Computed values

* tetragonal Mg2MnO4 (#91), absolute temperature 600 K: r²SCAN+U median phonon mean free path for heat conduction 51 nm, κ-weighted median phonon speed 4.7 km s⁻¹, median τ of heat-carrying phonons 9.1 ps
* tetragonal MnAl3 (#139), (1 0 1) facet, outermost layer a half layer of Al, subsurface Al and Mn: r²SCAN directionally averaged tensile surface stress 2.2 N/m
* trigonal InAl3P2As2 (#156): r²SCAN lowest Γ-point phonon frequency excluding acoustic modes (imaginary reported as negative) 52.88 cm^-1, mean phonon thermal conductivity κ_ph at a temperature of 300 K 35.16 W m⁻¹ K⁻¹, basal-plane (⊥ c) lattice thermal conductivity at room temperature 41.73 W m⁻¹ K⁻¹, phonon thermal conductivity along the c-axis at room temperature 22.02 W m⁻¹ K⁻¹, direction-averaged lattice contribution to the thermal conductivity at room temperature with every element isotopically pure 35.23 W m⁻¹ K⁻¹
* monoclinic TiAs2O7 (#14): r²SCAN density of states effective mass for electrons 5.6 m_0, conduction band effective density of states N_c at room temperature 3.3e+20 cm^-3, energy of the next conduction band above the lowest one 0.00 eV, m_h* 22 m_0, m_h* (DOS) 16 m_0, valence band effective density of states N_v at room temperature 1.7e+21 cm^-3
* monoclinic Sr2VN3 (#15), vacancy on the N sublattice, Wyckoff position 8f (0.22, 0.34, 0.37), at the chemical potential limit most favorable to the defect: r²SCAN with HSE06 band edges (remark: further charges may be stable) formation energy with the Fermi level at midgap -0.04 eV
* trigonal Ba2SrAs2 (#164): GGA-PBEsol cell volume per atom 35.1 Å³ per atom
* trigonal BaLu2Se3 (#164): GGA-PBEsol lowest Γ-point phonon frequency excluding acoustic modes (imaginary reported as negative) 71.01 cm^-1
* trigonal InGeSbO6 (#150): HSE theoretical electronic band gap 3.51 eV